Calculated properties

crystal; symmetry; system; experiment; method; remark; result
Mg4Pd2Ag; R-3m; -; -; DFT-r2SCAN; -; "elastic constant (C11) 119 GPa; elastic constant (C12) 62.4 GPa; elastic constant (C13) 49.9 GPa; elastic constant (C33) 102 GPa; elastic constant (C44) 27.6 GPa; elastic constant (C14) 1.6 GPa"
Ag6 F12 Y1; R-3, #148; -; -; DFT-r2SCAN; "has imaginary modes; may be too low, without LO-TO splitting"; highest phonon frequency 492 cm-1
Au1 Co1 La2; Amm2, #38; -; -; DFT-r2SCAN; -; "electrons per atom (filled shells, Au 5d) 9.5; band centre from the Fermi level (filled shells, Au 5d) -5.14 eV"
ilmenite silver metaantimonate; -; electron carriers; -; HSE06 with spin–orbit coupling; -; "Seebeck coefficient at 600 K (doping 1e+18 per cm³) -420 μV/K; Seebeck coefficient at 600 K (doping 1e+19 per cm³) -228 μV/K; Seebeck coefficient at 600 K (doping 1e+20 per cm³) -78 μV/K"
ilmenite-type NiMnO3; -; -; ordered moment = 1.8 μB (for Ni, neutron diffraction), ordered moment = 2.2 μB (for Mn, neutron diffraction); r2SCAN+U; -; "site moments (Ni) -1.66 μB; site moments (Mn) 2.57 μB; site moments (O) -0.08 μB"
Ba2 Cl1 Cu1 O2; R-3m, #166; -; -; DFT-r2SCAN; -; hole mass (in the ab plane) 8.6 m_e
Hf2ZrP2; P4/mbm; -; -; DFT-r2SCAN; -; "nearest neighbours (Hf–P) 2.67 Å; nearest neighbours (Zr–P) 2.70 Å"
Ca2Pt2Cu; Immm; -; -; DFT-r2SCAN; -; "interband ε2 (0.5 eV) 21; interband ε2 (0.75 eV) 26; interband ε2 (1 eV) 30; interband ε2 (1.25 eV) 14; interband ε2 (1.5 eV) 16; interband ε2 (2 eV) 10"
Al2 Ca3 P4; C2/c, #15; -; -; a thermal average over PBEsol's bands (fitted to HSE06's); -; "electrons' conductivity mass on HSE06's bands 0.833 mₑ; holes' conductivity mass on HSE06's bands 0.420 mₑ"
ScIrGa2; Cmcm; -; -; DFT-r2SCAN; -; states at the Fermi level 0.55 per eV per atom
Au2 Rh1 Zn8; C2/m, #12; -; -; DFT-r2SCAN; -; "electrons per atom (filled shells, Rh 4d) 8.9; band centre from the Fermi level (filled shells, Rh 4d) -2.34 eV; electrons per atom (filled shells, Au 5d) 9.8; band centre from the Fermi level (filled shells, Au 5d) -5.24 eV; electrons per atom (filled shells, Zn 3d) 10; band centre from the Fermi level (filled shells, Zn 3d) -7.62 eV"
Ga1 Nb8; Fmmm, #69; -; -; DFT-r2SCAN; -; formation energy -0.06 eV/atom
Ca1 Pt1 Zn1; P63/mmc, #194; -; -; DFT-r2SCAN; -; "plasma frequency 5.67 eV; rms Fermi velocity 8.52 ×10⁵ m/s; resistivity times mean free path 13.6 ×10⁻¹⁶ Ω m²; lowest plasma frequency 4.48 eV; highest plasma frequency 6.18 eV; resistivity times mean free path along best axis 11.7 ×10⁻¹⁶ Ω m²"
gold diantimonide (AuSb2); Pnnm, #58; on the lattice of PdSb2; -; DFT-HSE06; -; lowest optical phonon at the zone centre (negative if imaginary) 37.83 cm⁻¹
Cu4 Mg1 Ta1; F-43m, #216; -; -; r2SCAN+SOC; -; density of states within about 0.2 eV of the Fermi level 0.631 states/eV per atom
Co3 Ni1 Sn3 Zr3; P3m1, #156; -; -; DFT-r2SCAN; -; calculated band gap 0.00 eV